Calculations on CaPd2Au3 in P6/mmm with r2SCAN yield an ω$_{p}$ of 5.33 eV, a √⟨v_F²⟩ of 9.11 ×10⁵ m/s, a product of resistivity and mean free path of 16.7 ×10⁻¹⁶ Ω m², a lowest Drude plasma frequency of 5.04 eV, a maximum plasma frequency of 5.47 eV and an electrical resistivity times electron mean free path (ρ·λ) for transport along the best axis of 16.4 ×10⁻¹⁶ Ω m².